According to r²SCAN+U, BaCr(PO$_{4}$)$_{2}$ in P-3 has a total spin moment of 2.00 μB/formula unit.